Simulation summary

Calculations on CaIr5Si3 (#62) with r²SCAN yield a unit cell volume (36 atoms) of 547.6 Å³.
With PET-OMat-S (machine-learned potential), we obtain for Mo8Ni (#139) a unit cell volume (18 atoms) of 275.6 Å³.
Calculations on C5Nb4Ta2 (#12) with r²SCAN yield a unit cell volume of 267.3 Å³ and a number of formula units Z of 2.
Calculations on Ge6Mn6Zr (#71) with r²SCAN yield a unit-cell volume of 370.0 Å³ and a number of formula units Z of 2.
Calculations on InNbO4 (#216) with WC yield a unit-cell volume of 706.1 Å³ and a number of formula units Z of 4.
Calculations on AlNb3W2 (#123) with WC yield a unit-cell volume (Z = 1) of 99.90 Å³.
With revPBE, we obtain for scheelite-type EuO4W a conventional cell volume (24 atoms) of 366.5 Å³.
Calculations on OTiZr3 (#221) with GGA-PBEsol yield a unit cell volume (Z = 1) of 87.03 Å³ and a volume per atom of 17.41 Å³.
Calculations on Al5Au4Sn3 (#111) with PET-OMat-S (machine-learned potential) yield a unit cell volume of 252.5 Å³ and a number of formula units Z of 1.
With rev-vdW-DF2, we obtain for BrNPbSr (#160) a unit cell volume (hexagonal axes) of 290.0 Å³, a number of formula units Z of 3 and a volume per atom of 24.17 Å³.
With PET-MAD-S 1.6 (machine-learned potential), we obtain for Bi2Fr9Sb (#71) (remark: doubtful: it relaxed to a cell whose proportions differ from the given one's by over 8%) a conventional cell volume of 1428 Å³, a number of atoms in the cell of 24 and a volume per atom of 59.51 Å³.
With GGA-PBEsol, we obtain for CdNa2Se4Si (#82) a unit-cell volume of 438.0 Å³ and a number of formula units Z of 2.
With GGA-PBEsol, we obtain for La2InSb4 (P-4m2) a unit cell volume (7 atoms) of 208.1 Å³.
Calculations on IrNiP (#62) with r²SCAN yield a volume of the conventional unit cell (12 atoms) of 152.4 Å³ and a volume per atom of 12.70 Å³.
Calculations on VMn2CoIr2Ga2 (P-4m2) with r²SCAN yield a volume of the unit cell of 107.0 Å³ and a number of atoms in the cell of 8.
With r²SCAN, we obtain for Al5N3As2 (C2) a unit cell volume of 285.8 Å³, a number of atoms in the cell of 20 and a volume per atom of 14.29 Å³.
Calculations on HfLuZr2 (#65) with PET-MAD-S 1.6 (machine-learned potential) yield a unit-cell volume of 192.9 Å³ and a number of formula units Z of 2.
Calculations on C11b AlCr2 (#139) with r²SCAN yield a cell volume V of 73.69 Å³, a number of atoms in the cell of 6 and a volume per atom of 12.28 Å³.
Calculations on Ca4ClIP2 (#166) with r²SCAN yield a unit cell volume (hexagonal axes) of 663.9 Å³ and a number of atoms in the cell of 24.
With r²SCAN, we obtain for F6OSr4 (#137) a unit cell volume of 386.1 Å³, a number of atoms in the cell of 22 and a volume per atom of 17.55 Å³.
With r²SCAN, we obtain for Ba2In2O5 (#123) a unit cell volume of 148.6 Å³ and a number of atoms in the cell of 9.
With GGA-PBEsol, we obtain for N3TiZr2 (#139) a conventional cell volume (Z = 2) of 133.3 Å³.
With r²SCAN, we obtain for HfZn22 (#227) a conventional cell volume (Z = 8) of 2683 Å³.
With GGA-PBEsol, we obtain for Ag3CuNi2Sn2 (Pm) a unit cell volume (Z = 1) of 123.3 Å³ and a volume per atom of 15.41 Å³.
Calculations on La5Ir2Zn5 (C2/m) with r²SCAN+D3(BJ)-ATM yield a cell volume V (Z = 2) of 587.4 Å³.
With r²SCAN+rVV10, we obtain for Cl4Rb2S (#139) a conventional cell volume (14 atoms) of 438.6 Å³.
With r²SCAN, we obtain for CsLaHg2Cd2 (P-6m2) a unit cell volume (6 atoms) of 203.7 Å³ and a volume per atom of 33.95 Å³.
With r²SCAN+rVV10, we obtain for NbNi3Se5 (#11) a conventional cell volume (72 atoms) of 1292 Å³ and a volume per atom of 17.95 Å³.
Calculations on Na2Au2TeSe (P4mm) with GGA-PBEsol yield a cell volume of 136.6 Å³ and a number of formula units Z of 1.
Calculations on monoclinic Dy2O3 (C2/m) with r²SCAN+rVV10 yield a cell volume of 407.7 Å³, a number of atoms in the cell of 30 and a volume per atom of 13.59 Å³.
With r²SCAN, we obtain for Ag2CaF8Ge (#65) a cell volume V (24 atoms) of 373.4 Å³.
With r²SCAN+D3(BJ), we obtain for Ti2WMoS2Se6 (Pmm2) a conventional cell volume of 246.3 Å³ and a number of formula units Z of 1.